Laboratory data

Nb0.62Pt0.38 by measurement -> Sommerfeld coefficient 3.4 mJ/(mol K²)
V2Zr (Fd-3m, cubic C15 Laves, retained cubic phase, separated from mixed-phase samples) by measurement -> Sommerfeld coefficient 69 mJ/(mol K²)
CeRu2Al10 (YbFe2Al10 type, low-temperature ordered state, below 27 K transition) by measurement -> Sommerfeld coefficient 23 mJ/(mol K²)
TiB by measurement -> Sommerfeld coefficient 2.96 mJ/(mol K²)
Bi2Sr2CuO6 (normal state in 5 T field, approximate, oxygen content 6+y) by measurement -> Sommerfeld coefficient 10 mJ/(mol K²)
YbPdCu4 by measurement -> Sommerfeld coefficient 199.8 mJ/(mol K²)
SnMo6S8 (Chevrel) by measurement -> Sommerfeld coefficient 105 mJ/(mol K²)
Th0.979U0.021 by measurement -> Sommerfeld coefficient 7.7 mJ/(mol K²)
Ce2Au3Sn6 (Cmcm, polycrystal, La2Zn3Ge6 type) by measurement -> Sommerfeld coefficient 700 mJ/(mol K²)
Ti3SiC2 by measurement -> Sommerfeld coefficient 5.208 mJ/(mol K²)
TaSi2 by measurement -> Sommerfeld coefficient 3.21 mJ/(mol K²)
CeMg2 (Fd-3m, MgCu2 type, high-temperature value, from above the magnetic transition) by measurement -> Sommerfeld coefficient 30 mJ/(mol K²)